formula	symmetry	theory	result
MnCr3(PO4)6	P1	r²SCAN+U	conventional cell volume 411.4 Å³; number of atoms in the cell 34
LaMgCu	P-62m	r2SCAN	unit cell volume 215.0 Å³; number of atoms in the cell 9
orthorhombic Hf-Pb compound Hf2Pb	Cmcm, no. 63	r2SCAN	unit cell volume (Z = 4) 268.4 Å³
monoclinic calcium tellurite	P2_1/c, no. 14	r2SCAN	volume of the conventional unit cell (60 atoms) 1025 Å³
ScSbSe2Te	P2/m	PET-MAD-S 1.6+D3(BJ) (machine-learned potential)	volume of the unit cell (Z = 2) 274.0 Å³
orthorhombic Zr3NbSe8 (zirconium niobium selenide)	Pmm2, no. 25	PBE+D3(BJ)	cell volume (12 atoms) 292.7 Å³
cubic Ge1 Sn3 Te4	Pm-3m, no. 221	PET-MAD-S 1.6 (machine-learned potential)	volume of the unit cell 249.5 Å³; number of formula units Z 1; volume per atom 31.18 Å³
orthorhombic Hf2ZrTiN4 (hafnium zirconium titanium nitride)	Pmm2, no. 25	PET-MAD-S 1.6 (machine-learned potential)	volume of the conventional unit cell 90.73 Å³; number of atoms in the cell 8